{"compound": "(010)-oriented orthorhombic zinc germanium nitride surface", "system": "outermost layer N, subsurface ZnGe", "method": "r2SCAN", "filled surface states above valence top [eV]": 0.15, "tensile surface stress averaged over directions [N/m]": -0.6}